Simulation summary

Calculations on Cd2Mg6Se9Te3Zn4 (Pm, monoclinic) with PET-OMat-S (machine-learned potential) yield a unit cell volume of 671.5 Å³ and a number of formula units Z of 1. With r²SCAN+rVV10, we obtain for CsCuHfS3 (cesium copper hafnium sulfide) (Cmcm, orthorhombic) a volume of the conventional unit cell (24 atoms) of 558.0 Å³ and a volume per atom of 23.25 Å³. Calculations on In3Te (indium telluride) (Imm2, orthorhombic) with r²SCAN+rVV10 yield a volume of the conventional unit cell of 230.8 Å³, a number of formula units Z of 2 and a volume per atom of 28.85 Å³. Calculations on Cd5HgTe6 (cadmium mercury telluride) (P31m, trigonal) with Stillinger-Weber (force field) yield a volume of the conventional unit cell of 407.2 Å³, a number of formula units Z of 1 and a volume per atom of 33.93 Å³. Calculations on PbS2 (lead sulfide) (P42/nmc, tetragonal) with PET-MAD-S 1.6+D3(BJ) (machine-learned potential) yield a unit-cell volume (6 atoms) of 158.5 Å³. With r²SCAN+rVV10, we obtain for InGaZnO4 (indium gallium zinc oxide) (R3m, rhombohedral) a cell volume (hexagonal axes, 21 atoms) of 242.6 Å³ and a volume per atom of 11.55 Å³. Calculations on chalcopyrite ZnSnP2 (I-42d) with PBEsol yield a unit cell volume (Z = 4) of 356.5 Å³. With r2SCAN, we obtain for AgAs2La2S (C2/m, monoclinic) a unit-cell volume (Z = 4) of 610.1 Å³ and a volume per atom of 25.42 Å³.